According to r2SCAN meta-GGA, Au7Cu2Pd2 (Immm) has an average Bader volume of Pd of 15.1 Å³, an average Bader volume of Cu of 11.1 Å³ and an average Bader volume of Au of 18.7 Å³.